DFT results

Q: What does HSE06+D3(BJ) give for PbZnBr2I2 in C2/m?
A: The cell volume (12 atoms) is 385.3 Å³ and the volume per atom is 32.11 Å³.

Q: What does SevenNet-l3i5 (machine-learned potential) give for Sn5Se6 in C2/m?
A: The cell volume (Z = 2) is 634.1 Å³ and the volume per atom is 28.82 Å³.

Q: What does r2SCAN give for Re4Os4Ge13 in C2/c, #15?
A: The cell volume (Z = 4) is 1289 Å³ and the volume per atom is 15.34 Å³.

Q: What does PBEsol give for Mg3PbSe4 in I-42m, #121?
A: The cell volume (16 atoms) is 463.0 Å³.